Crystal, Space group, Case, Theory, Result
MnSiF6, P21/c, -, r2SCAN+U, computed min. direct gap 5.66 eV
K2TeOF4, "Cmcm, orthorhombic", -, DFT-r2SCAN, avg. Bader vol. (K) 19.7 Å3; avg. Bader vol. (Te) 17.9 Å3; avg. Bader vol. (O) 17.8 Å3; avg. Bader vol. (F) 16.2 Å3
Ti19Se20, "P1, triclinic", -, DFT-HSE06, computed bandgap 0.45 eV
PdC10N2H10Cl4, C2/m, -, r2SCAN+rVV10, average electron effective mass 3.40 m_0
Sr4Zn3Si, Pmm2, -, DFT-r2SCAN, "hyperbolic window width 0.00 eV; mean ε2 over 800–2500 nm (interband only, no Drude term) 28"
BaPt3Ni2, P6/mmm, "neutral Ba vacancy, 36-atom cell", DFT-r2SCAN, mean outward displacement of first-shell atoms from the defect site -0.063 angstrom; largest host-atom relaxation distance 0.202 angstrom
ScAu2NiB, P4/mmm, -, DFT-PBEsol, E_f -0.20 eV atom⁻¹
Li4Ca2MgSi2N6, C2/m, -, DFT-r2SCAN, square root of the a-axis mean-square displacement of Mg at 298 K 0.142 angstrom; r.m.s. amplitude of vibration of magnesium parallel to the b axis at 298 K 0.069 angstrom; rms vibrational amplitude of magnesium in the c direction at 298 K 0.140 angstrom; square root of the a-axis mean-square displacement of Si at 298 K 0.063 angstrom; r.m.s. amplitude of vibration of silicon parallel to the b axis at 298 K 0.057 angstrom; rms vibrational amplitude of silicon in the c direction at 298 K 0.058 angstrom
Bi3AuS5, "C2/m, monoclinic", -, r2SCAN+rVV10, mean atoms-in-molecules (AIM) charge on Bi 1.34 e; mean atoms-in-molecules (AIM) charge on Au 0.19 e; mean atoms-in-molecules (AIM) charge on S -0.84 e
LiPbP, "R-3m, rhombohedral", -, r2SCAN+rVV10, energy above the convex hull 0.0 meV per atom; atomization energy per atom 3.17 eV atom⁻¹; theoretical density 5.98 g/cm3; formation energy E_f calculated with spin–orbit coupling (SOC) -0.371 eV atom⁻¹
SrCa4CdSe6, C2/m, -, DFT-HSE06, mean atomic volume 26.5 Å³/atom
In2SnS5, "P1, triclinic", -, r2SCAN+rVV10, mean atomic volume 28.5 Å³/atom